Compound & Symmetry & System & Functional & Remark & Result \\
\hline
hexagonal copper monosulfide & P6$_{3}$mc & - & r²SCAN & - & λ$_{dip}$ (reflectance) 490 nm; R$_{min}$ at the reflectivity dip 10 % \\
tetragonal La-Ti-Ni compound LaTi$_{2}$Ni & P4/mmm & - & GGA-PBEsol & - & lowest zone-center optical phonon frequency (negative if imaginary) 87.99 cm-1 \\
monoclinic BaCaH$_{2}$P$_{2}$O$_{8}$ & P2$_{1}$/c & at 300 K & r²SCAN & - & cubic force at classical thermal amplitudes (% of harmonic) 14; percent 4-phonon contribution to τ⁻¹ of heat-carrying phonons 19; Wigner coherence term as a percentage of total κ$_{L}$ 35 \\
RbNa2Ge2Br7 & Imm2 & - & r2SCAN with spin–orbit coupling & - & SOC-induced valence-band spin splitting 4 meV; SOC-induced conduction-band spin splitting 14 meV \\
triclinic Hf$_{2}$ON$_{2}$ & P1 & - & r²SCAN & - & m$_{e}$* (12° from [10$\bar{1}$]) 0.67 m0; electron effective mass m* along a direction tilted 13° from the reciprocal axis b* 0.72 m0; m$_{e}$* (5° from [101]) 0.80 m0 \\
Ta2NbC3 & Immm & (101) surface, ending in TaC over NbC & r²SCAN & - & vertical relaxation of surface carbon (negative towards the centre of the slab) 0.02 Å; vertical relaxation of surface tantalum (negative towards the centre of the slab) -0.22 Å \\
monoclinic calcium magnesium selenide CaMg$_{5}$Se$_{6}$ & C2/m & - & HISS+SOC & - & m$_{e}$* 0.34 m0 \\
monoclinic ZrTe$_{3}$(001) on an orthorhombic Sb$_{2}$Se$_{3}$(100) substrate & - & - & r2SCAN+rVV10 & - & shortest interfacial contact distance 3.73 Å; interface dipole -0.02 eV \\
rhombohedral Ca-Pt-Cu compound Ca$_{3}$Pt$_{7}$Cu$_{2}$ & R$\bar{3}$m & - & r²SCAN & - & closest Pt–Cu contact distance 2.57 Å; d$_{NN}$(Pt–Pt) 2.67 Å; closest Ca–Pt contact distance 3.10 Å; closest Ca–Cu contact distance 3.11 Å \\
orthorhombic cobalt monosilicide & Immm & +3.38% shear strain between [010] and [001] & r²SCAN & - & lowest zone-center optical phonon frequency (negative if imaginary) 184.6 cm-1 \\
corundum-type Nb$_{2}$Co$_{4}$O$_{9}$ & - & - & HSEsol & in its own antiferromagnetic order & net magnetic moment μ 0.00 Bohr magnetons per atom \\
monoclinic zirconium palladium silicide Zr$_{2}$PdSi$_{2}$ & C2/m & - & HSE & - & calculated band gap 0.00 eV \\
monoclinic CdCu$_{2}$SiSe$_{2}$S$_{2}$ & C2 & N replacing S & r2SCAN with HSE06 band edges & further charges may be stable & no. of unpaired e⁻ (charge 0) 1; no. of unpaired e⁻ (charge -1) 0.00 \\
rhombohedral La-Mg-Ag-Zn compound LaMgAg$_{4}$Zn$_{2}$ & R$\bar{3}$m & - & r²SCAN & - & colour parameter L* 87; a* value 0.00; CIE 1976 b* coordinate 12; C* value in CIELAB color space 12 \\
Ca4NiCu & C2/c & - & r²SCAN & - & enthalpy of formation 0.00 eV atom⁻¹ \\
Mg3CuNi2In3 & P-62m & - & r²SCAN & - & cell volume per atom 17.0 Å³/atom \\
orthorhombic palladium copper telluride Pd$_{4}$Cu$_{3}$Te & Fmmm & - & r²SCAN & - & N_4d(E$_{F}$) of Pd in states/(eV·Pd atom) 0.34; N_3d(E$_{F}$) of Cu in states/(eV·Cu atom) 0.15; N_5s(E$_{F}$) of Te in states/(eV·Te atom) 0.12; N_5p(E$_{F}$) of Te in states/(eV·Te atom) 0.63 \\
rhombohedral GeAs$_{2}$Te$_{4}$ & R$\bar{3}$m & -3.6% uniaxial strain along [1-100], other dimensions held & CAM-B3LYP & - & calculated direct band gap 1.745 eV \\
orthorhombic strontium gallium sulfide Sr$_{2}$Ga$_{2}$S$_{5}$ & Pbca & at 600 K & r²SCAN & - & a-axis lattice thermal conductivity of a single 100 nm grain 0.77 W/(m K); single-grain lattice thermal conductivity κ$_{l}$ (b axis, 100 nm grain) 0.67 W/(m K); single-grain lattice thermal conductivity κ$_{l}$ (c axis, 100 nm grain) 0.85 W/(m K) \\
cubic Mg-Sc-Cu compound MgScCu$_{2}$ & Fm$\bar{3}$m & -2% biaxial strain in the (111) plane & SevenNet-l3i5 (machine-learned potential) & - & total energy per atom referenced to zero strain 5.752 meV/atom; average of the two in-plane principal stresses (tension taken as positive) -2.911 GPa \\
orthorhombic Ba-Mg-Ga compound BaMg$_{3}$Ga$_{2}$ & Immm & - & r²SCAN & - & ε$_{1}$ at 633 nm 2.6; imaginary dielectric function ε$_{2}$(633 nm) 32 \\
Gd2C3 & I-43d & - & r²SCAN & - & Drude plasma frequency 1.26 eV; v$_{F}$,rms 2.77 ×10⁵ m/s; ρ$_{0λ}$ product 91.3 ×10⁻¹⁶ Ω m² \\
stannite-type copper manganese tin sulfide & - & - & r²SCAN & - & n-type DOS effective mass 0.22 m0; CB effective density of states at room temperature 2.7e+18 cm⁻³; ΔE to next CB (same spin) 1.13 eV; hole effective mass m$_{h}$* 1.3 m0; valence-band density-of-states effective mass 2.0 m0; valence-band effective DOS at room temperature 7.3e+19 cm⁻³ \\
cubic gadolinium scandium oxide Gd$_{3}$ScO & Pm$\bar{3}$m & at 3 GPa & GGA-PBEsol & not the ground state & lowest zone-center optical phonon frequency (negative if imaginary) 100.3 cm-1 \\